First-principles data

| compound | symmetry | theory | remark | ∫σ_DMFT(ω)dω/∫σ_band(ω)dω for ħω below 0.5 eV [%] | daylight transmittance at a film thickness of 10 nm from dynamical mean-field theory [%] | DMFT solar absorptance of a flat metal surface [%] | α_DMFT(λ = 633 nm) [per μm] | reflectivity at 633 nm (DMFT) [%] | PM-phase bandgap E_g in the DMFT calculation of optical spectra [eV] |
|---|---|---|---|---|---|---|---|---|---|
| Na2CuO2 | Immm | r2SCAN+DMFT at 600 K with no U on the anions | as a metal, which may be false | 102 | 62.9 | 76 | 24.6 | 26 | 0.0 |